{"formula": "stannite Cu2ZnGeSe4", "sg": "I-42m", "case": "+2% biaxial strain in the (001) plane", "xc": "r2SCAN", "relative change in the (001) interplanar spacing [%]": -2.411}